First-principles data

HSE06 predicts that Hf2RbCl6 (P-31m, trigonal) has a formation energy from the elements of -1.62 eV/atom.
r2SCAN gives Fe13Ge3 (Pm-3m, cubic) an orientation-averaged linear CTE (100 K) of 7.5 ×10⁻⁶ K⁻¹, an orientation-averaged linear CTE (200 K) of 11.5 ×10⁻⁶ K⁻¹, an orientation-averaged linear CTE (300 K) of 12.6 ×10⁻⁶ K⁻¹, an orientation-averaged linear CTE (400 K) of 13.0 ×10⁻⁶ K⁻¹, an orientation-averaged linear CTE (500 K) of 13.1 ×10⁻⁶ K⁻¹ and an orientation-averaged linear CTE (700 K) of 13.2 ×10⁻⁶ K⁻¹.
r2SCAN+SOC predicts that electrons in MgRuSn4 (I4/mcm) (remark: The undoped crystal's own electrons and holes change the coefficient by 10 μV/K or more up to 10²¹ per cm³ at 300 K, up to 10²¹ at 600 K and up to 10²¹ at 900 K, and the second set's often at heavier doping and lower temperature too. Those values hang on the overlap, and on giving electrons and holes the same relaxation time. HSE06 gives these bands no gap) has a Seebeck coefficient at 900 K and a carrier concentration of 1e+18 cm⁻³ of -1 uV/K, a Seebeck coefficient at 900 K and a carrier concentration of 1e+19 cm⁻³ of -1 uV/K, a Seebeck coefficient at 900 K and a carrier concentration of 1e+20 cm⁻³ of -3 uV/K and a Seebeck coefficient at 900 K and a carrier concentration of 1e+21 cm⁻³ of -20 uV/K.
r2SCAN with HSE06 band edges predicts that a Cu-on-In antisite (Cu_{In}) in In2HgCu2S5 (Cm, monoclinic) (site 2a at 0.79 0 0.81) (remark: further charges may be stable) has an acceptor level (0/1−) above Ev of 0.03 eV, an acceptor level (0/1−) below Ec of 0.72 eV, a double acceptor level (1−/2−) above Ev of 0.11 eV and a double acceptor level (1−/2−) below Ec of 0.64 eV.
r2SCAN+rVV10 gives the fcc Rh(100)/cubic CdS(100) interface a shortest nearest-neighbor distance across the interface of 2.29 angstrom and an interfacial dipole energy of -1.36 eV.
r2SCAN+rVV10 predicts that Fm-3m Ag(100) on R3m InSe(0001) has a shortest nearest-neighbor distance across the interface of 2.80 angstrom and an interfacial dipole energy of 0.00441 eV.
r2SCAN predicts that the (101) face of GaBiO3 (Pcca, orthorhombic) has a specific surface energy of 0.69 J m⁻².
r2SCAN predicts that a statistically disordered mixed crystal of CrNbB3 (Cmcm, orthorhombic) has an average Cr–B nearest-neighbor distance of 2.34 angstrom and an average Nb–B nearest-neighbor distance of 2.39 angstrom.
r2SCAN gives Pd5HfAs (P4/mmm, tetragonal) a volume-normalised absorption cross-section of a small spherical particle in water over 400–700 nm of 12 μm²/μm³ and a volume-normalised absorption cross-section of a small spherical particle in water over 700–1350 nm of 3.1 μm²/μm³.
HSE06 predicts that Rh2MgK2O6 (R-3, rhombohedral) has a size of the largest magnetic moment inside any rhodium atomic sphere of 0.62 Bohr magnetons.
r2SCAN gives AgNi2Zr2 (P4/mbm, tetragonal) a volume per atom of 16.5 Å³ per atom.
r2SCAN-L gives AlBNP (Pmm2, orthorhombic) an electronic density of states near the Fermi level (within about 0.2 eV) of 0.158 states/eV per atom and an average electron speed at the Fermi level of 8.437 10⁵ m/s.